DFT results

## In2CrS4 (Imma)
r2SCAN meta-GGA results
bulk modulus: 74 GPa